First-principles data

compound	space group	method	result
Pb2SeO4F2	No. 15	r²SCAN	square root of the per-axis mean-square displacement (MSD) of Pb at 298 K 0.123 Å; square root of the per-axis mean-square displacement (MSD) of Se at 298 K 0.100 Å; square root of the per-axis mean-square displacement (MSD) of O at 298 K 0.136 Å; square root of the per-axis mean-square displacement (MSD) of F at 298 K 0.145 Å
AgZr2	No. 139	r²SCAN	square root of the per-axis mean-square displacement (MSD) of Zr at 298 K 0.081 Å; square root of the per-axis mean-square displacement (MSD) of Ag at 298 K 0.112 Å